DFT results

Crystal, Space group, Theory, Result
Ca1 Cl2 O4 Sb2 Sr1, "Amm2, no. 38", HSE06 hybrid DFT, volume of the unit cell 363.9 Å³; number of atoms in the cell 20
titanium niobium nitride TiNbN2, "P4/mmm, no. 123", r2SCAN meta-GGA, unit cell volume 40.73 Å³; number of atoms in the cell 4
Ta2NbAl2 intermetallic, "P4/mbm, no. 127", r2SCAN meta-GGA, cell volume V (Z = 2) 169.0 Å³; volume per atom 16.90 Å³
barium lead titanium oxide BaPbTi2O6, "Amm2, no. 38", MACE-MPA-0 (machine-learned potential), cell volume 266.1 Å³; number of formula units Z 2
indium manganese fluoride InMnF4, "I4/mcm, no. 140", PBE+U, volume of the conventional unit cell 388.6 Å³; number of formula units Z 4
scandium cobalt germanide Sc5Co4Ge, "P4/mmm, no. 123", PET-OMat-S (machine-learned potential), conventional cell volume (Z = 1) 160.2 Å³
barium lead fluoride Ba2PbF6, "Immm, no. 71", SOGGA, unit cell volume (Z = 2) 330.8 Å³
NbMn2Al5, I4/mmm, r2SCAN meta-GGA, volume of the unit cell (Z = 2) 232.0 Å³